cubic Cs$_{2}$CaGeCl$_{6}$ (Fm$\bar{3}$m) by r²SCAN+rVV10 => cell volume 1204 Å³, number of formula units Z 4, volume per atom 30.09 Å³
tetragonal TiNbCN (P4/mmm) by GGA-PBEsol => cell volume 40.92 Å³, number of atoms in the cell 4
triclinic Ga$_{2}$Al$_{2}$S$_{2}$Te$_{3}$Se (P1) by PET-OMAD-S (machine-learned potential) => cell volume (10 atoms) 269.8 Å³, volume per atom 26.98 Å³
tetragonal Pb$_{2}$BaBN$_{3}$ (P4/mmm) by GGA-PBEsol => cell volume 129.6 Å³, number of atoms in the cell 7